nickel aluminum silicide (Ni$_{12}$AlSi$_3$) in P4/mmm, platinum incorporated on the nickel sublattice (site 3 of 5), 4.17% Pt
functional: hybrid DFT (HSE06)
density of states within about 0.4 eV of the Fermi energy: 0.518 states/eV per atom

WAl5 in P6322
functional: OFR2
density of states within about 0.4 eV of the Fermi energy: 0.187 states/eV per atom

tantalum niobium vanadium carbide (Ta$_2$Nb$_3$VC$_6$) in P3m1
functional: DFT (r2SCAN)
density of states within about 0.4 eV of the Fermi energy: 0.372 states/eV per atom

Hf-Fe-Al compound HfFe$_4$Al$_8$ in I4/mmm, gallium incorporated on the aluminum sublattice (12-fold site), 1 in 32
functional: DFT-PBEsol
density of states within about 0.4 eV of the Fermi energy: 0.538 states/eV per atom
spin polarization P close to the Fermi level: -16.82 %
total spin magnetic moment of the cell: 18.08 μ_B
maximum atom-resolved spin moment: 1.284 μ_B

α-Ti in P63/mmc
functional: DFT (r2SCAN)
density of states within about 0.4 eV of the Fermi energy: 1.137 states/eV per atom

Rb2NbBr2I4 in C2/m, Cl substituting for I (3-fold site), 1 in 16
functional: hybrid DFT (HSE06)
density of states within about 0.4 eV of the Fermi energy: 0.335 states/eV per atom

strontium gold aluminum arsenide (Sr$_2$Au$_3$Al$_4$As) in P$\bar{4}$m2
functional: DFT (r2SCAN)
density of states within about 0.4 eV of the Fermi energy: 0.409 states/eV per atom

CdI2-type VTe$_2$, spins alternating (10-11) planes
functional: rev-vdW-DF2
density of states within about 0.4 eV of the Fermi energy: 0.840 states/eV per atom
maximum atom-resolved spin moment: 0.914 μ_B
energy relative to the solution obtained from ferromagnetic initial spins: 3.82 meV per V atom

tin germanide (SnGe) in Pmma
functional: mBEEF
density of states within about 0.4 eV of the Fermi energy: 0.093 states/eV per atom

Pd-Au compound PdAu in C2/m, neutral vacant gold site, 36-atom cell
functional: HSEsol
density of states within about 0.4 eV of the Fermi energy: 0.553 states/eV per atom

BaFeCoP2 in C2
functional: HISS
density of states within about 0.4 eV of the Fermi energy: 0.261 states/eV per atom

hexagonal MgB$_2$, niobium incorporated on the magnesium sublattice, 25% Nb
functional: PBEsol+SOC
density of states within about 0.4 eV of the Fermi energy: 0.287 states/eV per atom